[HISS+SOC] Al4GaN2P3 in I-4m2, #119, +1.6% biaxial strain parallel to (001): theoretical smallest direct gap = 1.155 eV, energy relative to the unstrained cell = 4.620 meV/atom, mean in-plane stress, positive in tension = 2.924 GPa
[hybrid DFT (HSE06)] BaFGaMg2O4 in I4/mcm, #140: theoretical smallest direct gap = 5.242 eV